formula	symmetry	functional	result
Cr1 N1 Y2	C2/m, no. 12	DFT-r2SCAN	volume of the conventional unit cell (Z = 2) 163.9 Å³
N4 Ti1 Zr3	Pmmm, no. 47	SOGGA11	unit cell volume 90.59 Å³; number of formula units Z 1
Bi4 Cd1 Ga4 Se1	R3m, no. 160	DFT-r2SCAN	unit-cell volume (hexagonal axes, Z = 3) 943.7 Å³
SrRhGa3	I4mm	SevenNet-l3i5 (machine-learned potential)	cell volume V 211.8 Å³; number of atoms in the cell 10; volume per atom 21.18 Å³
Au1 Nb1 Pt1	Pmmn, no. 59	DFT-PBEsol	cell volume V (6 atoms) 97.08 Å³; volume per atom 16.18 Å³
Al3NiCu2	P4mm	DFT-r2SCAN	unit-cell volume (Z = 1) 75.76 Å³
rock-salt RbCl	Fm-3m	r2SCAN+D4	cell volume V 286.2 Å³; number of formula units Z 4
C1 Hf1 N1 Zr1	R3m, no. 160	DFT-PBEsol	volume of the conventional unit cell (hexagonal axes, 12 atoms) 144.5 Å³